Calculated properties

Co₂Sr₂Ge₂C [#12] | r²SCAN | DOS at the Fermi level: 0.47 per eV per atom
BaMg₅Nb₅O₂₁P [#1], without spin polarization | r2SCANh | formation energy from the elements: -2.9 eV per atom